Computed values

Within r²SCAN+rVV10, C8H4Br3N (P2_1/c) is found to have a distance to the convex hull of 298 meV/atom, an E_coh of 4.95 eV per atom and a D_calc of 2.64 g cm⁻³.
Within PBEsol+DMFT at 600 K with a fixed double counting, paramagnetic, Ni6Pd8In (Fmmm) (double counting: fixed, kelvin: 600) is found to have a gap in the paramagnetic DMFT spectral function of 0.0 eV, a largest dynamically screened local magnetic moment along a single axis in the paramagnetic phase (DMFT) of 0.60 μB and a maximum root-mean-square z component of the instantaneous local moment in DMFT of 1.06 μB.
Au4Pd5Zn (P4/mmm) was studied in r²SCAN, where its DOS at E_F with SOC equals 0.42 per eV per atom.
Within PBEsol, the (100) surface plane of AgCuSn (I4/mmm) (6.2 Å film) is found to have a surface energy of 0.93 J/m².
Within r²SCAN and r²SCAN+rVV10, Bi2O10Te2W (C2/c) is found to have a static k value of 23.9.
Holes in Na2AuBi (Cmcm) was studied in r²SCAN+SOC (remark: The undoped crystal's own electrons and holes change the coefficient by 10 μV/K or more up to 10¹⁸ per cm³ at 300 K, up to 10¹⁹ at 600 K and up to 10²⁰ at 900 K, and the second set's often at heavier doping and lower temperature too. Those values hang on the gap, and on giving electrons and holes the same relaxation time. r2SCAN usually makes a gap too narrow. HSE06 gives these bands a gap of 0.39 eV), where its thermoelectric power at 300 K and a carrier density of 1e+18 cm⁻³ equals 465 μV/K, its thermoelectric power at 300 K and a carrier density of 1e+19 cm⁻³ equals 281 μV/K, its thermoelectric power at 300 K and a carrier density of 1e+20 cm⁻³ equals 117 μV/K and its thermoelectric power at 300 K and a carrier density of 1e+21 cm⁻³ equals 41 μV/K.
Within r²SCAN, CrMn5Ti4 (P4/mmm) is found to have a D_calc of 6.17 g cm⁻³.
Within r²SCAN, Co replacing Ni (Co_Ni) in CuNiSb2Sr2 (P-6m2) (1 in 4) (remark: doubtful) is found to have a mean density of states in a window of roughly ±0.4 eV centred on E_F of 0.371 states/eV per atom.
BH5Rb2 (Imm2) was studied in r²SCAN, where its absolute value of the nuclear quadrupole coupling constant of boron equals 0.148 MHz and its highest-frequency B NQR line equals 0.081 MHz.
SrNiRuB2 (I-4m2) was studied in r²SCAN, where its bulk modulus B equals 101 GPa.
Si replacing Al (Si_Al) in Al4InSb5 (Imm2) (site 4d at 0 0.4 1.0) was studied in HSE06, where its (+/0) thermodynamic transition level above the valence band edge equals 1.40 eV, its (+/0) thermodynamic transition level below the conduction band edge equals 0.20 eV, its (0/-) thermodynamic transition level above the valence band edge equals 1.41 eV and its (0/-) thermodynamic transition level below the conduction band edge equals 0.19 eV.
Within r²SCAN+rVV10, Ga2MgSe2Te2 (C2) is found to have a shear modulus of elasticity of 19.2 GPa, an E-modulus of 49.0 GPa, a Poisson's coefficient ν of 0.28, a D_calc of 4.80 g cm⁻³, a bulk modulus under hydrostatic loading of 36.2 GPa and a universal anisotropy index (5G_V/G_R + K_V/K_R − 6) of 1.3.